Computed values

DFT-PBEsol predicts that orthorhombic BaCu2O2 (No. 21) has a unit-cell volume of 190.5 Å³ and a number of formula units Z of 2.
r²SCAN+rVV10 predicts that rhombohedral NaSc4Se5 (No. 160) has a unit-cell volume (hexagonal axes) of 637.8 Å³, a number of formula units Z of 3 and a volume per atom of 21.26 Å³.
BLYP predicts that orthorhombic Ir2NbVO8 (No. 47) has a cell volume of 138.5 Å³, a number of atoms in the cell of 12 and a volume per atom of 11.54 Å³.
r²SCAN+rVV10 predicts that Cs3RbO2 (R-3m) has a unit-cell volume (hexagonal axes) of 1118 Å³ and a number of formula units Z of 6.
optB88-vdW gives cubic ZrTaNb2 (No. 225) a unit cell volume (16 atoms) of 304.5 Å³.
PBE+D3(BJ) predicts that wurtzite cadmium sulfide has a unit cell volume (4 atoms) of 100.8 Å³ and a volume per atom of 25.20 Å³.
DFT-r2SCAN predicts that trigonal HfInB (No. 164) has a volume of the unit cell (Z = 2) of 97.74 Å³ and a volume per atom of 16.29 Å³.
DFT-r2SCAN gives CsMgIrF6 (Imma) a conventional cell volume of 560.5 Å³ and a number of formula units Z of 4.
GFN1-xTB (tight binding) gives orthorhombic Ga3AlBP5 (No. 44) a unit cell volume (20 atoms) of 401.5 Å³ and a volume per atom of 20.07 Å³.
optB88-vdW predicts that hexagonal TiSnS4 (No. 187) has a volume of the unit cell (6 atoms) of 126.5 Å³.
SCAN predicts that cubic Sn3Pb5 (No. 215) has a conventional cell volume of 305.6 Å³ and a number of formula units Z of 1.
SevenNet-0+D3(BJ) (machine-learned potential) gives rhombohedral MgGeTi2O6 (No. 146) (remark: doubtful: the cell's symmetry or starting geometry may have kept it from a lower structure) a unit-cell volume (hexagonal axes) of 330.3 Å³, a number of atoms in the cell of 30 and a volume per atom of 11.01 Å³.
DFT-PBEsol gives monoclinic Ag3BiSe4 (No. 7) a unit cell volume (Z = 2) of 434.0 Å³.
PBE+D3(BJ) predicts that trigonal TiPb2S6 (No. 164) has a unit cell volume (Z = 1) of 197.6 Å³.
DFT-r2SCAN gives Y8Zn (I4/mmm) a unit cell volume of 557.6 Å³, a number of formula units Z of 2 and a volume per atom of 30.98 Å³.
PET-OMAD-S (machine-learned potential) gives rhombohedral Rb3Lu2P3 (No. 166) a volume of the conventional unit cell (hexagonal axes) of 930.9 Å³, a number of formula units Z of 3 and a volume per atom of 38.79 Å³.
DFT-r2SCAN gives orthorhombic ScZr2Cu3 (No. 65) a volume of the conventional unit cell (Z = 4) of 412.6 Å³ and a volume per atom of 17.19 Å³.
DFT (LDA) predicts that monoclinic ordered In0.75Al0.25N (No. 8) has a volume of the conventional unit cell of 443.0 Å³, a number of atoms in the cell of 32 and a volume per atom of 13.84 Å³.
HSEsol gives tetragonal Gd2Ag2In (No. 127) a conventional cell volume (Z = 2) of 239.2 Å³.
MACE-MPA-0+D3(BJ) (machine-learned potential) gives tetragonal YSi2NbO8 (No. 119) a cell volume of 272.3 Å³ and a number of formula units Z of 2.
DFT-r2SCAN predicts that trigonal ZnGa3Al2As6 (No. 157) has a cell volume (Z = 1) of 272.5 Å³.
DFT-r2SCAN gives spinel manganese thiochromite a cell volume of 1033 Å³, a number of atoms in the cell of 56 and a volume per atom of 18.45 Å³.
DFT-PBEsol predicts that GeSi3O8 (Cmmm) has a volume of the conventional unit cell of 197.7 Å³ and a number of formula units Z of 2.
revPBE gives monoclinic RuFeTe2Se2 (No. 10) (remark: doubtful) a unit cell volume of 122.7 Å³ and a number of formula units Z of 1.